Simulation summary

r2SCAN+U predicts that SrEuNiWO6 (F-43m) has a theoretical minimum direct band gap of 0.58 eV and a theoretical band gap with SOC of 0.33 eV.

HSE06 hybrid DFT predicts that C₁₀H₇F₃N₂O₂S (No. 2) has a theoretical minimum direct band gap of 3.61 eV and a theoretical band gap with SOC of 3.61 eV.

r2SCAN+rVV10 predicts that C₁₁H₂₁NO₄ (No. 4) has a theoretical minimum direct band gap of 5.56 eV.

HSE06 hybrid DFT predicts that Mg₃Ti₂O₇ (No. 36) has a theoretical minimum direct band gap of 4.56 eV and a theoretical band gap with SOC of 4.55 eV.